- Ti2Pd3Cu2 (space group #12): r2SCAN density of states at the Fermi level 0.53 per eV per atom
- Ba6Y3Cu9O20 (space group #47): r2SCAN calculated bandgap 0.00 eV
- YSbO4 (space group #2): r2SCAN Fröhlich coupling constant α for electrons 1.91, electron-polaron binding energy E_b 131 meV, polaron effective mass m*_p (electron) 0.78 mₑ, average ħω_LO 67 meV
- Nb2Ru (space group #140): PBEsol volume per atom 16.8 Å^3/atom
- CaGeF6 (space group #225), hole-type charge carriers: r²SCAN + spin-orbit coupling (remark: The holes are so heavy that they may hop rather than move in bands, which the calculation assumes) maximum PF/τ at 300 K 27 ×10¹⁰ W/(m K² s), maximum PF/τ at 600 K 29 ×10¹⁰ W/(m K² s), maximum PF/τ at 900 K 28 ×10¹⁰ W/(m K² s)
- CdFe2O4 spinel ferrite, at 300 K: r²SCAN+U median mean free path of heat-carrying phonons 79 nm, median heat-carrier speed 3.0 km s⁻¹, median τ_ph (heat carriers) 21 ps
- YRuRh2B (space group #123): r2SCAN enthalpy of formation -0.64 eV atom⁻¹
- LaAgCdAs2 (space group #156): r2SCAN distance to the convex hull 0.0 meV per atom, cohesive energy 3.56 eV atom⁻¹, theoretical density 6.95 g/cm3
- Li4Ag3SrF12 (space group #204): r2SCAN distance to the convex hull 0.0 meV per atom, cohesive energy 3.89 eV atom⁻¹, theoretical density 5.02 g/cm3
- IrHgS4 (space group P2/m): PBEsol (remark: without LO-TO splitting) highest Γ-point phonon frequency 446 cm-1
- CoPdAu2In (space group #156), -2% uniaxial strain along [0001]: PET-OMat-S (machine-learned potential) strain-induced change in total energy 3.166 meV per atom, uniaxial stress σ (positive in tension) -2.898 GPa
- Li2MnI5 (space group #8): r²SCAN+U+rVV10 electron DOS mass m_de 2.6 mₑ, CB effective density of states at 300 K 1.1e+20 per cm³, separation between the lowest conduction band and the next one of the same spin 2.88 eV, hole effective mass 1.1 mₑ, hole density-of-states effective mass 1.1 mₑ, valence band effective density of states N_v at 300 K 3e+19 per cm³
- Gd3AlO6 (space group #36): r²SCAN, with HSE06's ε∞ highest Γ-point phonon frequency including LO–TO splitting 789 cm-1
- VTaO4 (space group #119), neutral Ta vacancy defect (Va(Ta)), 30-atom cell, from the pure elements: WC (remark: doubtful: it includes the strain energy of another functional's geometry) formation energy E_f 4.20 eV
- Ag2MgSnTe4 (space group #82): r²SCAN+rVV10 and r²SCAN Fröhlich coupling constant α for electrons 0.149, electron-polaron binding energy E_b 3.2 meV, polaron effective mass m*_p (electron) 0.10 mₑ, valence-band Fröhlich constant 0.274, hole polaron binding energy 6.0 meV, average ħω_LO 22 meV
- MnSb2O4 (space group #135), at 300 K: r²SCAN+U frequency at 50% cumulative lattice thermal conductivity 39 cm-1, frequency at 90% cumulative lattice thermal conductivity 207 cm-1
- Li3Ir (0 3 1) surface (space group #62): r2SCAN specific surface energy 0.60 J m⁻²
- FeSi4As4 (space group #1): r2SCAN (remark: signs depend on the cell's orientation) r53^ion -0.12 pm/V, r12^ion 0.19 pm/V, r32^ion 0.20 pm/V, r62^ion -0.13 pm/V, r11^ion -0.04 pm/V, r31^ion 0.12 pm/V
- SrGa2Al2 (space group I4/mmm): r2SCAN electric field gradient (EFG) V_zz at strontium nuclei 2.05 ×10²¹ V/m², Sr quadrupolar asymmetry parameter η_Q 0.00, absolute value of eQV_zz/h at the strontium nucleus 15.1 MHz, maximum strontium nuclear quadrupole resonance (NQR) frequency 2.52 MHz, electric field gradient (EFG) V_zz at gallium nuclei 0.66 ×10²¹ V/m², Ga quadrupolar asymmetry parameter η_Q 0.00
- MgS (space group #160): HSE06 electronic part of the relative permittivity (ε_el) 3.73, optical index n 1.93, double refraction 0.011, R (below E_g) 0.101, electronic contribution to the polarizability 5.16 Å³ per formula unit [observed: MgS (B1, Fm-3m): refractive index 2.271 (at 589 nm); MgS (rock-salt, Fm-3m): electronic permittivity 5.11]
- TiNiAl6 (space group C2), -2.4% uniaxial strain along [100]: r2SCAN volume per atom 14.6 Å^3/atom
- Ca6MgIn (space group #139): r2SCAN Ca 3d partial density of states at the Fermi level per eV per Ca atom 0.62, In 5s partial density of states at the Fermi level per eV per In atom 0.023, In 5p partial density of states at the Fermi level per eV per In atom 0.76
- Ba4Ru3OsO12 (space group R-3m): HSE06 calculated minimum direct band gap 1.35 eV
- Ca2ZnMoN4 (space group Pmn21): r2SCAN volume per atom 15.0 Å^3/atom
- AgMoO2(PO4) (space group #14), O vacancy defect (VO), site 4e at 0.04 0.16 0.76, in the growth that favours it most: r²SCAN with HSE06 band edges charge-state +2 formation energy (E_F at the VB maximum) -2.21 eV, charge-state +1 formation energy (E_F at the VB maximum) -0.42 eV
- LuInO3 (space group #11): PBEsol lowest q = 0 optical phonon frequency ν_opt (minus sign if imaginary) 66.63 cm-1, average high-frequency dielectric constant 4.009, long-wavelength index of refraction (isotropic average) 2.002
- LaAgSe2 (space group #6): r²SCAN+rVV10 volume per atom 25.6 Å^3/atom
- K4NiP2S8 (space group #2): r²SCAN+rVV10 effective mass of electrons 4.00 mₑ
- BaCaMn2O5 (space group #123): r²SCAN+U single-crystal elastic constant C11 306 GPa, single-crystal elastic constant C12 144 GPa, single-crystal elastic constant C13 57.2 GPa, single-crystal elastic constant C33 186 GPa, single-crystal elastic constant C44 68.7 GPa, single-crystal elastic constant C66 145 GPa
- BaSnO3 (space group #166): r2SCAN electron mass m* in the basal (ab) plane 0.33 mₑ, m_e* along c 0.37 mₑ [observed: BaSnO3 (Pm-3m): electron mass 0.35 m_e (film, 9e+19 carriers per cm³, La-doped, heteroepitaxial on SrTiO3, IR spectroscopy), electron mass 0.4 m_e (film, 298 K, La-doped, epitaxial on (001) SrTiO3, from thermopower vs carrier density)]
- Y2In3Ga3 (space group #47): r2SCAN single-crystal elastic constant C44 30.8 GPa, single-crystal elastic constant C55 31.1 GPa, single-crystal elastic constant C66 34.6 GPa
- CsSrCdBr5 (space group #15): r²SCAN+rVV10 energy separation between the two highest valence bands 0.00 eV